First-principles data

Q: What does r²SCAN+D3(BJ) give for As2Br2O6Ti (space group P-3, no. 147)?
A: The volume is 17 Å³ per atom.

Task: estimate the DFT (r2SCAN) result for Sr2Ni3IrSn4 intermetallic (space group P-4m2, no. 115).
Answer: field gradient Vzz (Sr) -0.94 ×10²¹ V/m², field gradient's asymmetry (Sr) 0.41, quadrupole coupling size (Sr) 6.95 MHz and highest NQR line (Sr) 1.14 MHz

Task: estimate the DFT (r2SCAN) result for WCr2Ni9 intermetallic (space group P4/mmm, no. 123).
Answer: mean interband ε2 from 800 to 2500 nm 53

Task: estimate the PET-MAD, by classical dynamics result for LaTaSi3 (space group P63/mmc) (temperature: 1600).
Answer: mean linear thermal expansion from 300 K to 1600 K in dynamics under a universal potential 10.5 10⁻⁶/K

Q: What does HSE06 + spin-orbit coupling give for n-type conduction in barium gallium tin phosphide Ba2GaSnP (space group P2_1/m, no. 11)?
A: The Seebeck coefficient at 900 K (doping 1e+18 per cm³) is 52 μV/K, the Seebeck coefficient at 900 K (doping 1e+20 per cm³) is -216 μV/K and the Seebeck coefficient at 900 K (doping 1e+21 per cm³) is -93 μV/K.

Q: What does hybrid DFT (HSE06) give for the rubidium palladium fluoride Rb2PdF5 (space group P4/mmm, no. 123) (-2.4% equibiaxial strain in (100))?
A: The volume is 19 Å³ per atom.

Task: estimate the DFT (r2SCAN) result for the indium gallium nitride InGaN2 (space group I-42d, no. 122).
Answer: density 6.62 g/cm³, energy above competing phases 33 meV/atom and cohesive energy 4.05 eV/atom

Task: estimate the DFT (r2SCAN) result for Ba4Sc2Hf2O11 (space group I4/mmm).
Answer: net moment 0.0 μB per atom

Q: What does r²SCAN+rVV10 give for OsAs2 (101) on a Si (100) substrate?
A: The work of separation is 2.40 J/m², the shortest distance across is 2.36 Å and the interface dipole is -0.0271 eV.

Q: What does hybrid DFT (HSE06) give for the cesium potassium copper fluoride CsK2Cu2F7 (space group I4/mmm, no. 139)?
A: The sizes of the largest moments within atomic spheres (Cu) is 0.83 μB.

Q: What does DFT (r2SCAN) give for Sc3Ti2Zn3 (space group Immm)?
A: The net moment is 0.0 μB per atom.

Q: What does DFT (r2SCAN) give for SrAg4In6 intermetallic (space group P-6m2, no. 187)?
A: The volume is 23 Å³ per atom.